Computed values

| compound | symmetry | theory | result |
|---|---|---|---|
| PtTiO₄ | No. 109 | r²SCAN+U | unit cell volume (Z = 4) 257.3 Å³ |
| Sr₂AlGeBi | No. 11 | N12 | cell volume 312.4 Å³; number of atoms in the cell 10 |